Calculated properties

When FeCu2PdN (space group P4/mmm) is calculated with SevenNet-l3i5 (machine-learned potential), the unit-cell volume is 55.05 Å³ and the number of formula units Z is 1.
When ordered LiI0.5Cl0.5 (space group #123) is calculated with PET-OMAD-S (machine-learned potential), the unit cell volume is 86.09 Å³, the number of atoms in the cell is 4 and the volume per atom is 21.52 Å³.